Within DFT-r2SCAN, Na4AgF5 [Immm] is found to have a conventional cell volume (20 atoms) of 255.6 Å³ and a volume per atom of 12.78 Å³.